First-principles data

Q: What does r²SCAN+rVV10 give for C$_{17}$H$_{13}$NO (P-1)?
A: The E_above_hull is 162 meV/atom, the atomization energy per atom is 5.35 eV/atom and the density ρ is 1.39 g/cm3.

Task: estimate the r2SCAN result for GdMoO$_4$F (P2$_1$/c).
Answer: E_above_hull 0.0 meV/atom, atomization energy per atom 6.16 eV/atom and density ρ 5.52 g/cm3

Q: What does r2SCAN give for GdYCu$_2$O$_2$Se$_2$ (P4mm)?
A: The E_above_hull is 7 meV/atom, the atomization energy per atom is 5.50 eV/atom and the density ρ is 7.07 g/cm3.

Q: What does r²SCAN+U give for the iron scandium fluoride Fe$_2$ScF$_9$ (P-3m1)?
A: The E_above_hull is 12 meV/atom and the density ρ is 3.02 g/cm3.

Q: What does r²SCAN+rVV10 give for CuIn$_2$Se$_3$I (Cm)?
A: The E_above_hull is 20 meV/atom, the atomization energy per atom is 3.28 eV/atom, the density ρ is 5.51 g/cm3 and the formation energy with SOC is -0.565 eV/atom.

Q: What does r²SCAN+U give for the magnesium vanadium oxide MgV$_4$O$_{10}$ (Pmm2)?
A: The E_above_hull is 87 meV/atom and the density ρ is 3.49 g/cm3.

Task: estimate the r²SCAN+rVV10 result for the cesium magnesium tin sulfide Cs$_2$MgSnS$_4$ (I-4).
Answer: E_above_hull 36 meV/atom, atomization energy per atom 3.65 eV/atom, density ρ 3.59 g/cm3 and formation energy with SOC -1.258 eV/atom

Q: What does r²SCAN+rVV10 give for C$_{20}$H$_{16}$F$_8$I$_4$O$_4$ (P-1)?
A: The E_above_hull is 384 meV/atom, the atomization energy per atom is 4.55 eV/atom, the density ρ is 2.57 g/cm3 and the formation energy with SOC is -0.401 eV/atom.

Task: estimate the r2SCAN result for YBi$_2$O$_4$F (P4/mmm).
Answer: E_above_hull 30 meV/atom, atomization energy per atom 4.97 eV/atom, density ρ 7.94 g/cm3 and formation energy with SOC -2.242 eV/atom

Q: What does r²SCAN+rVV10 give for the gold iridium fluoride AuIrF$_6$ (P-1)?
A: The E_above_hull is 41 meV/atom, the atomization energy per atom is 3.49 eV/atom, the density ρ is 7.67 g/cm3 and the formation energy with SOC is -1.417 eV/atom.

Q: What does r²SCAN+U give for Ce1 Co1 O8 P2 (C2/m)?
A: The E_above_hull is 52 meV/atom and the density ρ is 4.33 g/cm3.

Task: estimate the r2SCAN result for the lithium cerium fluoride LiCeF$_5$ (I4$_1$/a).
Answer: E_above_hull 0.0 meV/atom, atomization energy per atom 5.19 eV/atom and density ρ 4.54 g/cm3